Simulation summary

triclinic BiNbSbSe<sub>6</sub> (space group P-1, triclinic) | r2SCAN+rVV10 | formation enthalpy -0.4 eV atom⁻¹
tetragonal La<sub>5</sub>BiS<sub>4</sub> (space group I4/mmm, tetragonal) | r2SCAN+rVV10 | unscreened Drude plasma energy 4.30 eV | minimum unscreened plasma energy over polarizations 3.94 eV | lowest bulk plasmon energy 11.17 eV | solar absorptance of an opaque sample 52 % | T<sub>lum</sub> (film thickness 10 nm) 64 % | hyperbolic bandwidth 0.00 eV
orthorhombic Rb<sub>2</sub>CrCl<sub>4</sub> (space group Cmce, orthorhombic) | r2SCAN+U+rVV10 | magnetization M 0.6 μB per atom
monoclinic Cr<sub>3</sub>MoSe<sub>8</sub> (space group Pm, monoclinic) | r2SCAN+rVV10 | computed energy gap 0.0 eV
Tl₃Tb₂ErSe₆ (space group C2/m) | r2SCAN+rVV10 shifted to the HSE06 gap (remark: 4f levels left out) | computed E<sub>onset</sub> − E<sub>g</sub> 1.16 eV | direct absorption onset at α = 10 μm⁻¹ 3.42 eV | absorption coefficient at 589 nm from direct transitions 0.00 per μm | theoretical maximum power conversion efficiency of a 0.5 μm thick solar cell from direct absorption 3.7 %
orthorhombic ScHf<sub>2</sub>Ni<sub>4</sub>Ge<sub>4</sub> (space group Immm, orthorhombic) | r2SCAN meta-GGA | stiffness matrix element C<sub>44</sub> 91.5 GPa | stiffness matrix element C<sub>55</sub> 88.0 GPa | stiffness matrix element C<sub>66</sub> 104 GPa
monoclinic CsRbC<sub>2</sub>N<sub>2</sub> (space group Pm, monoclinic), 1 + 1 superlattice | HSE06 hybrid DFT | D<sub>calc</sub> 3.062 g/cc | avg. NN distance r<sub>NN</sub> 1.833 Å | unit-cell edge length a 4.193 Å | b lattice parameter 5.746 Å | c-axis lattice parameter 6.109 Å | lattice angle β of the conventional cell 94.91 degrees
monoclinic Sn<sub>2</sub>Se<sub>3</sub> (space group C2/m, monoclinic) | r2SCAN meta-GGA | near-Fermi-level density of states (DOS, window half-width ≈ 0.4 eV) 0.389 states/eV per atom